DFT results

When InMgSc [P3m1, #156] is calculated with r2SCAN, the imaginary part of the interband dielectric function at 0.5 eV is 52, the imaginary part of the interband dielectric function at 0.75 eV is 52, the imaginary part of the interband dielectric function at 1 eV is 35, the imaginary part of the interband dielectric function at 1.25 eV is 31, the imaginary part of the interband dielectric function at 1.5 eV is 24 and the imaginary part of the interband dielectric function at 2 eV is 21. When Ag2RhY [P4/mmm, #123] is calculated with r2SCAN, the imaginary part of the interband dielectric function at 3 eV is 19 and the imaginary part of the interband dielectric function at 5 eV is 3.4. When Ru2SmSi2 [I4/mmm, #139] is calculated with r2SCAN, the imaginary part of the interband dielectric function at 3 eV is 10 and the imaginary part of the interband dielectric function at 5 eV is 10. We ran r2SCAN on HfCrAl5 [P4/mmm] and found that its imaginary part of the interband dielectric function at 0.5 eV is 30, its imaginary part of the interband dielectric function at 0.75 eV is 25, its imaginary part of the interband dielectric function at 1 eV is 18, its imaginary part of the interband dielectric function at 1.25 eV is 17, its imaginary part of the interband dielectric function at 1.5 eV is 16 and its imaginary part of the interband dielectric function at 2 eV is 17. We ran r2SCAN on Ca2La6CoRu [Fm-3m] and found that its imaginary part of the interband dielectric function at 3 eV is 11 and its imaginary part of the interband dielectric function at 5 eV is 3.6. When SnMg2S [R-3m, #166] is calculated with r2SCAN, the imaginary part of the interband dielectric function at 0.5 eV is 0.00, the imaginary part of the interband dielectric function at 0.75 eV is 0.01, the imaginary part of the interband dielectric function at 1 eV is 0.24, the imaginary part of the interband dielectric function at 1.25 eV is 0.63, the imaginary part of the interband dielectric function at 1.5 eV is 8.2 and the imaginary part of the interband dielectric function at 2 eV is 7.8. When Al3Cu2NiHf2Sc [Amm2, #38] is calculated with r2SCAN, the imaginary part of the interband dielectric function at 0.5 eV is 69, the imaginary part of the interband dielectric function at 0.75 eV is 44, the imaginary part of the interband dielectric function at 1 eV is 33, the imaginary part of the interband dielectric function at 1.25 eV is 23, the imaginary part of the interband dielectric function at 1.5 eV is 23 and the imaginary part of the interband dielectric function at 2 eV is 19. When Al8Ni4Sr [I4/mmm, #139] is calculated with r2SCAN, the imaginary part of the interband dielectric function at 3 eV is 20 and the imaginary part of the interband dielectric function at 5 eV is 9.6. When In3Ir2TiHf2 [Amm2, #38] is calculated with r2SCAN, the imaginary part of the interband dielectric function at 3 eV is 17 and the imaginary part of the interband dielectric function at 5 eV is 12. We ran r2SCAN on Al4GaIrY [P4/mmm, #123] and found that its imaginary part of the interband dielectric function at 3 eV is 13 and its imaginary part of the interband dielectric function at 5 eV is 13. When La2PdPtCu [P21/m] is calculated with r2SCAN, the imaginary part of the interband dielectric function at 0.5 eV is 68, the imaginary part of the interband dielectric function at 0.75 eV is 49, the imaginary part of the interband dielectric function at 1 eV is 34, the imaginary part of the interband dielectric function at 1.25 eV is 25, the imaginary part of the interband dielectric function at 1.5 eV is 19 and the imaginary part of the interband dielectric function at 2 eV is 12. When SnMgSr [P-62m, #189] is calculated with r2SCAN, the imaginary part of the interband dielectric function at 3 eV is 14 and the imaginary part of the interband dielectric function at 5 eV is 4.0. We ran r2SCAN on Ag8Se [I4/mmm] and found that its imaginary part of the interband dielectric function at 3 eV is 6.8 and its imaginary part of the interband dielectric function at 5 eV is 4.3. When TlMg3Li6 [P21/m, #11] is calculated with r2SCAN, the imaginary part of the interband dielectric function at 3 eV is 3.8 and the imaginary part of the interband dielectric function at 5 eV is 1.4. We ran r2SCAN on Ni2YSrP2 [P-3m1, #164] and found that its imaginary part of the interband dielectric function at 0.5 eV is 24, its imaginary part of the interband dielectric function at 0.75 eV is 34, its imaginary part of the interband dielectric function at 1 eV is 22, its imaginary part of the interband dielectric function at 1.25 eV is 13, its imaginary part of the interband dielectric function at 1.5 eV is 8.9 and its imaginary part of the interband dielectric function at 2 eV is 11. We ran r2SCAN on AlMgSr2 [Fm-3m, #225] and found that its imaginary part of the interband dielectric function at 0.5 eV is 43, its imaginary part of the interband dielectric function at 0.75 eV is 28, its imaginary part of the interband dielectric function at 1 eV is 13, its imaginary part of the interband dielectric function at 1.25 eV is 13, its imaginary part of the interband dielectric function at 1.5 eV is 17 and its imaginary part of the interband dielectric function at 2 eV is 19. When Pd8Sn2Sb [Immm] is calculated with r2SCAN, the imaginary part of the interband dielectric function at 3 eV is 8.4 and the imaginary part of the interband dielectric function at 5 eV is 6.2. We ran r2SCAN on SnAuNb2 [I4/mmm, #139] and found that its imaginary part of the interband dielectric function at 0.5 eV is 34, its imaginary part of the interband dielectric function at 0.75 eV is 34, its imaginary part of the interband dielectric function at 1 eV is 33, its imaginary part of the interband dielectric function at 1.25 eV is 34, its imaginary part of the interband dielectric function at 1.5 eV is 27 and its imaginary part of the interband dielectric function at 2 eV is 20. When Cr5MnSi2 [P-4m2] is calculated with r2SCAN, the imaginary part of the interband dielectric function at 3 eV is 22 and the imaginary part of the interband dielectric function at 5 eV is 10. When NiMg2LaSr [P4/mmm, #123] is calculated with r2SCAN, the imaginary part of the interband dielectric function at 3 eV is 11 and the imaginary part of the interband dielectric function at 5 eV is 4.4. When W3VB4 [Pmm2, #25] is calculated with r2SCAN, the imaginary part of the interband dielectric function at 0.5 eV is 55, the imaginary part of the interband dielectric function at 0.75 eV is 44, the imaginary part of the interband dielectric function at 1 eV is 36, the imaginary part of the interband dielectric function at 1.25 eV is 27, the imaginary part of the interband dielectric function at 1.5 eV is 28 and the imaginary part of the interband dielectric function at 2 eV is 19. We ran r2SCAN on CuNiCaAs2 [I-4m2, #119] and found that its imaginary part of the interband dielectric function at 0.5 eV is 19, its imaginary part of the interband dielectric function at 0.75 eV is 18, its imaginary part of the interband dielectric function at 1 eV is 19, its imaginary part of the interband dielectric function at 1.25 eV is 35, its imaginary part of the interband dielectric function at 1.5 eV is 18 and its imaginary part of the interband dielectric function at 2 eV is 12. When BaMo2P3O12 [R-3c, #167] is calculated with r2SCAN+U, the imaginary part of the interband dielectric function at 0.5 eV is 2.5, the imaginary part of the interband dielectric function at 0.75 eV is 2.2, the imaginary part of the interband dielectric function at 1 eV is 0.67, the imaginary part of the interband dielectric function at 1.25 eV is 0.47, the imaginary part of the interband dielectric function at 1.5 eV is 0.07 and the imaginary part of the interband dielectric function at 2 eV is 0.02. When Ga2RuMg3 [Immm, #71] is calculated with r2SCAN, the imaginary part of the interband dielectric function at 3 eV is 14 and the imaginary part of the interband dielectric function at 5 eV is 6.4.